r2SCAN predicts that langasite-type Ga3O14Si2Sr3Ta has a cell volume of 303.4 Å³ and a number of formula units Z of 1. r2SCAN gives Nb5Ni (No. 65) a cell volume (Z = 2) of 202.2 Å³. r2SCAN gives Co7Ge8Nb8 (No. 216) a cell volume (Z = 4) of 1426 Å³. r2SCAN predicts that Cu2PuSi2 (No. 139) has a cell volume of 158.3 Å³, a number of atoms in the cell of 10 and a volume per atom of 15.83 Å³. PBEsol gives BaNi4Si4Sr3 (No. 107) a cell volume of 557.8 Å³ and a number of formula units Z of 2. r2SCAN gives AuInO2 (No. 166) a cell volume (hexagonal axes) of 177.0 Å³ and a number of atoms in the cell of 12. PBE gives AlB2-type B2Hf (No. 191) a cell volume (3 atoms) of 29.91 Å³. LDA predicts that BrClI4Rb2Zr (No. 107) has a cell volume of 636.2 Å³ and a number of formula units Z of 2.